DFT results

1. LiTlGeF<sub>6</sub> (#149): PET-OMat-S (machine-learned potential) lowest Γ-point phonon frequency excluding acoustic modes (imaginary reported as negative) 43.61 cm-1
2. Cd2Zn2TeSe3 (C2): HSE06 theoretical smallest direct gap 1.78 eV, theoretical band gap with SOC 1.61 eV, theoretical minimum direct band gap with spin-orbit coupling 1.61 eV
3. TiCoRhIr (#47), 193Ir Mössbauer effect: r2SCAN iridium isomer shift referenced to metallic iridium 1.18 mm/s
4. Co(0001) contact to 1L-phosphorene: r2SCAN+rVV10 with HSE06 band edges (remark: the sheet didn't stay whole; this method failed a lab check: a barrier's change between two contacts, against spectra) Schottky barrier to the conduction band 0.622 eV, Schottky barrier to the valence band 0.895 eV
5. RbSmCdCl<sub>6</sub> (#163): r2SCAN+rVV10 atomic volume 32 Å³/atom
6. Au2HfAl (P63/mmc): r2SCAN asymmetry parameter of the electric field gradient at Hf 0.00, aluminum electric field gradient (V<sub>zz</sub>) 1.87 ×10²¹ V/m², asymmetry parameter of the electric field gradient at Al 0.00
7. Hf2Nb2Zn (I4/mmm): PBEsol + SOC critical temperature T<sub>c</sub> (Coulomb pseudopotential μ* = 0.10) 7.5 K, critical temperature T<sub>c</sub> (Coulomb pseudopotential μ* = 0.16) 4.4 K
8. BaCaRhGa (#160): r2SCAN+rVV10 CIELAB lightness 76, redness (a*) 0.00, yellowness (b*) 0.00, CIELAB chroma 0.00
9. Mg2PdAl (P63/mmc): r2SCAN average net Bader charge per Mg atom 1.50 e, average net Bader charge per Pd atom -3.91 e, average net Bader charge per Al atom 0.92 e
10. Cu<sub>2</sub>SiSe<sub>3</sub> (#9), Cu-on-Si antisite: r2SCAN with HSE06 band edges (remark: further charges may be stable) (0/-1) level relative to the valence band maximum 0.24 eV, (0/-1) level's depth below the conduction band minimum 1.16 eV
11. Cu<sub>2</sub>ZnSi<sub>0.5</sub>Ge<sub>0.5</sub>Te<sub>4</sub> (#121), randomly substituted solid solution: r2SCAN+rVV10 mean separation between nearest-neighbor silicon and tellurium atoms 2.56 Å, mean separation between nearest-neighbor germanium and tellurium atoms 2.63 Å
12. rhombohedral NaHF<sub>2</sub>(01-12) grown on trigonal SiO<sub>2</sub>(01-11): r2SCAN+rVV10 with HSE06 band edges VBO (NaHF<sub>2</sub> − SiO<sub>2</sub>) -0.745 eV, CBO (NaHF<sub>2</sub> − SiO<sub>2</sub>) 0.802 eV
13. orthorhombic Ca2Si (Pnma), holes: HSE06 + SOC Seebeck coefficient (1e+18 cm⁻³ doping, 300 K) 446 uV/K, Seebeck coefficient (1e+19 cm⁻³ doping, 300 K) 253 uV/K, Seebeck coefficient (1e+20 cm⁻³ doping, 300 K) 92 uV/K
14. LaRu2Al3 (Cmcm): r2SCAN free-carrier plasma energy without interband screening 3.38 eV, smallest principal Drude plasma energy ħω_p 3.19 eV, lowest plasmon excitation energy 15.54 eV, quasi-static Q<sub>LSPR</sub> (−ε<sub>1</sub>/ε<sub>2</sub>) at 633 nm 0.45, α<sub>s</sub> (opaque sample) 40 %, VLT (10 nm film) 35 %
15. GaSb3SeTe5 (Pm): HSE06+D3(BJ) heat of formation -0.2 eV/atom
16. Mn2IrAl (F-43m): r2SCAN net magnetic moment μ 0.0 μB per atom
17. WPt5 (P-62m), +2% uniaxial strain along [1-100]: r2SCAN lowest Γ-point phonon frequency excluding acoustic modes (imaginary reported as negative) 69.21 cm-1
18. TiRuFeAl (F-43m): r2SCAN (remark: without LO-TO splitting) highest phonon wavenumber at q = 0 (without LO–TO splitting) 334 cm-1
19. WCo4Al5 (P4/mmm): PBEsol (remark: without LO-TO splitting) highest phonon wavenumber at q = 0 (without LO–TO splitting) 411 cm-1
20. C9H9N3O2 (P-1): r2SCAN+rVV10 average net Bader charge per C atom 0.17 e, average net Bader charge per H atom 0.08 e, average net Bader charge per O atom -0.51 e, average net Bader charge per N atom -0.41 e
21. TiV<sub>2</sub>Si<sub>2</sub> (#127): LDA electronic density of states near the Fermi level (within about 0.2 eV) 0.369 states/eV per atom
22. K<sub>2</sub>Au<sub>2</sub>SnS<sub>4</sub> (#2), Au-on-K antisite, site 2i at 0.21 0.19 0.58, in the growth that favours it most: r2SCAN+rVV10 with HSE06 band edges E<sub>f</sub>(q = +1, E<sub>F</sub> = E<sub>VBM</sub>) 0.90 eV, E<sub>f</sub>(q = 0, E<sub>F</sub> = E<sub>VBM</sub>) 1.04 eV, E<sub>f</sub>(q = -1, E<sub>F</sub> = E<sub>VBM</sub>) 3.17 eV, E<sub>f</sub>(q = -2, E<sub>F</sub> = E<sub>VBM</sub>) 4.79 eV
23. MgCdHg2S4 (P3m1): r2SCAN hole conductivity effective mass (directional harmonic mean) 0.270 mₑ
24. Sr<sub>5</sub>CaO<sub>6</sub> (#12), (010)-oriented surface, 16.1 Å film: HSE12 surface ionization potential 4.1 eV